First-principles data

DFT-r2SCAN predicts that Co2FeGa in P4/mmm has an E_above_hull of 43 meV atom⁻¹, a cohesive energy per atom of 4.45 eV per atom, an electronic density of states at the Fermi level N(EF) of 0.25 per eV per atom, a band-structure Sommerfeld coefficient γ_band of 2.40 mJ/(mol K²) and a volumetric mass density of 8.68 g/cm³.
PBEsol+DMFT gives Sn2VS5Se in P3m1, no. 156 a Sommerfeld constant of 53.325 mJ/(mol K²).
DFT-r2SCAN gives ordered Mg3In0.5Ga0.5 in P4/mmm, no. 123 an E_above_hull of 21 meV atom⁻¹, a cohesive energy per atom of 2.03 eV per atom, an electronic density of states at the Fermi level N(EF) of 0.38 per eV per atom, a band-structure Sommerfeld coefficient γ_band of 3.60 mJ/(mol K²) and a volumetric mass density of 3.24 g/cm³.
DFT-r2SCAN gives RuRhCaO6 in P-31c, no. 163 a CV at 50 K of 25.2 J/(mol K), a CV at 100 K of 68.4 J/(mol K), a CV at 200 K of 135.9 J/(mol K), a CV at 298 K of 172.8 J/(mol K), a CV at 600 K of 208.8 J/(mol K) and a CV at 1000 K of 218.7 J/(mol K).
DFT-r2SCAN gives Sn2Cu4Zr3 in P-62m, no. 189 an E_above_hull of 66 meV atom⁻¹, a cohesive energy per atom of 4.66 eV per atom, an electronic density of states at the Fermi level N(EF) of 0.44 per eV per atom, a band-structure Sommerfeld coefficient γ_band of 9.36 mJ/(mol K²), a volumetric mass density of 7.99 g/cm³ and an energy of formation including the spin-orbit interaction of -0.314 eV per atom.
DFT-r2SCAN predicts that YSi3N5 in P212121 has a CV at 50 K of 13.5 J/(mol K), a CV at 100 K of 42.3 J/(mol K), a CV at 200 K of 94.5 J/(mol K), a CV at 298 K of 133.2 J/(mol K), a CV at 600 K of 189.9 J/(mol K) and a CV at 1000 K of 210.6 J/(mol K).
DFT-r2SCAN predicts that SnAl3La4 in Pmm2, no. 25 has an E_above_hull of 48 meV atom⁻¹, a cohesive energy per atom of 4.28 eV per atom, an electronic density of states at the Fermi level N(EF) of 0.63 per eV per atom, a band-structure Sommerfeld coefficient γ_band of 11.84 mJ/(mol K²), a volumetric mass density of 5.12 g/cm³ and an energy of formation including the spin-orbit interaction of -0.566 eV per atom.
PBEsol+DMFT gives the (100) surface of Hf2PdGe2 in P4/mbm (6.5 Å film) a Sommerfeld constant of 3.905 mJ/(mol K²).
DFT-PBEsol predicts that Ca2NBr in R-3m, no. 166 has an αV/3 (300 K) of 16.05 ppm/°C, an average Grüneisen parameter at 300 K of 1.552, a Cp at 300 K of 91.88 J/(mol K) and a S_298.15 of 114.56 J/(mol K).
DFT-r2SCAN predicts that MnPd3Al4 in P4/mmm has an E_above_hull of 41 meV atom⁻¹, a cohesive energy per atom of 4.47 eV per atom, an electronic density of states at the Fermi level N(EF) of 0.34 per eV per atom, a band-structure Sommerfeld coefficient γ_band of 6.32 mJ/(mol K²) and a volumetric mass density of 7.06 g/cm³.
DFT-r2SCAN predicts that Ca8Pt2Ga in C2/m has an E_above_hull of 77 meV atom⁻¹, a cohesive energy per atom of 3.32 eV per atom, an electronic density of states at the Fermi level N(EF) of 0.61 per eV per atom, a band-structure Sommerfeld coefficient γ_band of 15.8 mJ/(mol K²), a volumetric mass density of 3.91 g/cm³ and an energy of formation including the spin-orbit interaction of -0.495 eV per atom.
r2SCAN+rVV10 predicts that Y2PIBr in P3m1, no. 156 has an E_above_hull of 4 meV atom⁻¹, a cohesive energy per atom of 4.93 eV per atom, an electronic density of states at the Fermi level N(EF) of 0.27 per eV per atom, a band-structure Sommerfeld coefficient γ_band of 3.15 mJ/(mol K²), a volumetric mass density of 4.80 g/cm³ and an energy of formation including the spin-orbit interaction of -1.893 eV per atom.
PBEsol+DMFT gives Al5Ni2Co2Ir in P4mm, no. 99 a Sommerfeld constant of 27.05 mJ/(mol K²).
r2SCAN+rVV10 predicts that Sn2HgAs2 in R-3m, no. 166 has an E_above_hull of 93 meV atom⁻¹, a cohesive energy per atom of 2.74 eV per atom, an electronic density of states at the Fermi level N(EF) of 0.29 per eV per atom, a band-structure Sommerfeld coefficient γ_band of 3.40 mJ/(mol K²), a volumetric mass density of 7.70 g/cm³ and an energy of formation including the spin-orbit interaction of 0.018 eV per atom.
r2SCAN+U gives CrCoMg14O16 in Pmmm, no. 47 an E_above_hull of 53 meV atom⁻¹, an electronic density of states at the Fermi level N(EF) of 0.05 per eV per atom, a band-structure Sommerfeld coefficient γ_band of 3.8 mJ/(mol K²) and a volumetric mass density of 3.93 g/cm³.
DFT-PBEsol gives GaAuSe2 in P4_2/m, no. 84 a Cp at 300 K of 95.12 J/(mol K), a S_298.15 of 172.60 J/(mol K), a mean long-wavelength refractive index of 2.420 and a double refraction (ne − no) of 0.197.
r2SCAN+U predicts that LiCaUF8 in I-4 has a CV at 50 K of 45 J/(mol K), a CV at 100 K of 111 J/(mol K), a CV at 200 K of 198 J/(mol K), a CV at 298 K of 233 J/(mol K), a CV at 600 K of 263 J/(mol K) and a CV at 1000 K of 271 J/(mol K).
DFT-r2SCAN gives Zn5Co6V in Cmmm, no. 65 an E_above_hull of 100 meV atom⁻¹, a cohesive energy per atom of 3.36 eV per atom, an electronic density of states at the Fermi level N(EF) of 0.47 per eV per atom, a band-structure Sommerfeld coefficient γ_band of 13.4 mJ/(mol K²) and a volumetric mass density of 8.62 g/cm³.
DFT-r2SCAN predicts that In4CoCa in Pmma, no. 51 has an E_above_hull of 57 meV atom⁻¹, a cohesive energy per atom of 2.98 eV per atom, an electronic density of states at the Fermi level N(EF) of 0.26 per eV per atom, a band-structure Sommerfeld coefficient γ_band of 3.72 mJ/(mol K²) and a volumetric mass density of 6.95 g/cm³.
r2SCAN, quasi-harmonic to first order, at constant pressure, with the electrons' part, if any gives HfSiO4 in I4_1/amd, no. 141 a r2SCAN isobaric heat capacity at 300 K of 100.2 J/(mol K).
r2SCAN+rVV10 gives Ba2PCl in R-3m, no. 166 a CV at 50 K of 46.8 J/(mol K), a CV at 100 K of 77.2 J/(mol K), a CV at 200 K of 92.8 J/(mol K), a CV at 298 K of 96.4 J/(mol K), a CV at 600 K of 98.8 J/(mol K) and a CV at 1000 K of 99.6 J/(mol K).
PBEsol+DMFT predicts that a (1 0 0)-oriented surface of FeSrB in P4/nmm, no. 129 (film 3.7 angstroms in thickness) has a Sommerfeld constant of 6.378 mJ/(mol K²).
DFT-r2SCAN predicts that La6Co3Ge in P21/m has an E_above_hull of 154 meV atom⁻¹, a cohesive energy per atom of 4.29 eV per atom, an electronic density of states at the Fermi level N(EF) of 0.54 per eV per atom, a band-structure Sommerfeld coefficient γ_band of 12.8 mJ/(mol K²) and a volumetric mass density of 6.60 g/cm³.
PBEsol+DMFT gives AlNiLa in P-6m2, no. 187 a Sommerfeld constant of 7.173 mJ/(mol K²). Experiment gives AlNiLa (phase not stated) a Sommerfeld coefficient of 1.899 mJ/(mol K²) (heat capacity).
DFT-r2SCAN gives Zr4Mg in I4/m, no. 87 an E_above_hull of 66 meV atom⁻¹, a cohesive energy per atom of 4.84 eV per atom, an electronic density of states at the Fermi level N(EF) of 0.98 per eV per atom, a band-structure Sommerfeld coefficient γ_band of 11.55 mJ/(mol K²) and a volumetric mass density of 5.64 g/cm³.
DFT-r2SCAN predicts that Li2Cu2O9S2 in P4_2, no. 77 has a S_vib(50 K) of 21 J/(mol K), a S_vib(100 K) of 74 J/(mol K), a S_vib(200 K) of 178 J/(mol K), a S_vib(298 K) of 268 J/(mol K), a S_vib(600 K) of 472 J/(mol K) and a S_vib(1000 K) of 646 J/(mol K).
r2SCAN+U gives triple perovskite Nb2NiBa3O9 a CV at 50 K of 57 J/(mol K), a CV at 100 K of 147 J/(mol K), a CV at 200 K of 255 J/(mol K), a CV at 298 K of 304 J/(mol K), a CV at 600 K of 352 J/(mol K) and a CV at 1000 K of 366 J/(mol K).
DFT-r2SCAN predicts that alpha-AlLiO2 has a S_vib(50 K) of 0.4 J/(mol K), a S_vib(100 K) of 4.4 J/(mol K), a S_vib(200 K) of 23.2 J/(mol K), a S_vib(298 K) of 46.0 J/(mol K), a S_vib(600 K) of 102.0 J/(mol K) and a S_vib(1000 K) of 149.6 J/(mol K). Experiment gives AlLiO2 (phase not stated) a standard entropy of 53.3 J/(mol K) (298 K).
DFT-r2SCAN gives AlPd3Ca3 in Cmcm, no. 63 an E_above_hull of 16 meV atom⁻¹, a cohesive energy per atom of 3.90 eV per atom, an electronic density of states at the Fermi level N(EF) of 0.45 per eV per atom, a band-structure Sommerfeld coefficient γ_band of 7.42 mJ/(mol K²) and a volumetric mass density of 4.96 g/cm³.
DFT-r2SCAN predicts that PtCs2H6 in Fm-3m, no. 225 has a CV at 50 K of 60.3 J/(mol K), a CV at 100 K of 74.7 J/(mol K), a CV at 200 K of 96.3 J/(mol K), a CV at 298 K of 117.0 J/(mol K), a CV at 600 K of 163.8 J/(mol K) and a CV at 1000 K of 193.5 J/(mol K).
r2SCAN+DMFT at 600 K with a fixed double counting predicts that VCo3Be2 in Cmcm (double counting: fixed, bands: r2scan, kelvin: 600) has a minimum of the magnetic-ion character at the VBM and at the CBM (DMFT, 0 if gapless or if the gap is set by a wide band) of 0.00 % and an electronic heat capacity coefficient by DMFT of 3.0 mJ/(mol K²).
DFT-r2SCAN gives MnCu6Au5 in Immm an E_above_hull of 33 meV atom⁻¹, a cohesive energy per atom of 3.72 eV per atom, an electronic density of states at the Fermi level N(EF) of 0.33 per eV per atom, a band-structure Sommerfeld coefficient γ_band of 9.2 mJ/(mol K²), a volumetric mass density of 13.7 g/cm³ and an energy of formation including the spin-orbit interaction of -0.090 eV per atom.